First-principles data

Within r2SCAN+rVV10, a random substitutional alloy of Cd₀.₆₂₅V₀.₃₇₅S (#186) is found to have an average sphere-integrated spin moment magnitude per V atom of 2.28 μB.
A random alloy of B0.933Mn0.067N (P63/mmc) was studied in r2SCAN+rVV10 (remark: The cell didn't keep the structure that is given, since its atoms moved up to 1.2 Å from their sites and it was strained by 9%, so its values are those of a distorted form), where its average sphere-integrated spin moment magnitude per Mn atom equals 2.86 μB.
A random substitutional alloy of La₂Sb₀.₂₅Bi₀.₇₅ (#139) was studied in r2SCAN+rVV10, where its average sphere-integrated spin moment magnitude per La atom equals 0.23 μB.
Within r²SCAN, a random substitutional alloy of (Ga₀.₉₅₈₅Gd₀.₀₄₁₅)₂O₃ (#12) is found to have an average sphere-integrated spin moment magnitude per Gd atom of 6.80 μB.
A random alloy of Fe0.467Co0.533Ti2S4 (C2/m) was studied in r²SCAN (remark: One of its two starts of the spins gave no result, and may have been far lower, so its energies are only upper limits), where its average sphere-integrated spin moment magnitude per Co atom equals 1.87 μB, its average sphere-integrated spin moment magnitude per Fe atom equals 3.02 μB and its average sphere-integrated spin moment magnitude per Ti atom equals 0.35 μB.
Within r2SCAN+U, a random substitutional alloy of CaMo₀.₂₅Mn₀.₇₅O₃ (#62) is found to have an average sphere-integrated spin moment magnitude per Mn atom of 2.93 μB.
Within r2SCAN+U, a random substitutional alloy of Ni₀.₆₂₅Mg₀.₃₇₅MoO₄ (#13) is found to have an average sphere-integrated spin moment magnitude per Ni atom of 1.69 μB.
Within r²SCAN, a random substitutional alloy of V₀.₂₅Cr₀.₇₅B₂ (#191) is found to have an average sphere-integrated spin moment magnitude per Cr atom of 1.91 μB and an average sphere-integrated spin moment magnitude per V atom of 0.45 μB.
Within r²SCAN, a random substitutional alloy of (Gd₀.₇₅Y₀.₂₅)₂BiO₂ (#139) is found to have an average sphere-integrated spin moment magnitude per Gd atom of 6.85 μB.